compound  space group  system  theory  adsorption energy of CO in the RPA [eV]
(001) Cu(SCN)<sub>2</sub> surface  P-1, No. 2  sites: 1  the study of adsorption in the RPA (on RPBE's orbitals and r²SCAN+rVV10's structures)  -0.09